AM05 predicts that tetragonal Ca1 H1 O2 V1 (P4/mmm, tetragonal) (remark: not the ground state; doubtful) has a unit-cell volume (Z = 1) of 50.26 Å³.
PET-OMat-S (machine-learned potential) predicts that NiCu3Al3 (Cm) has a unit cell volume of 178.0 Å³ and a number of formula units Z of 2.